DFT results

Within hybrid DFT (HSE06), WRu3AlGa (I4/mmm) is found to have a volume of 13.8 Å³ per atom. Co9Si (Imma) was studied in DFT (r2SCAN), where its volume equals 11.0 Å³ per atom. Sc2PCl2 (P-3m1) was studied in DFT (r2SCAN), where its volume equals 22.0 Å³ per atom. Within DFT-PBEsol, NiAlNO (P4/nmm) is found to have a volume of 10.4 Å³ per atom. RbHS (Cmcm) (-2% biaxial strain in the (001) plane) was studied in DFT-PBEsol, where its volume equals 24.2 Å³ per atom. PuHCl4 (P-1) was studied in r²SCAN+rVV10, where its volume equals 23.9 Å³ per atom. Within DFT-PBEsol, CdHg5Te6 (P3m1) (-1.6% uniaxial strain parallel to [0001]) is found to have a volume of 34.2 Å³ per atom. Within MS1, Sc3As2Se (P-3m1) is found to have a volume of 20.8 Å³ per atom.